* vacancy-ordered double perovskite Cs₂ZrCl₆: r2SCAN+rVV10 cell volume 1097 Å³, number of atoms in the cell 36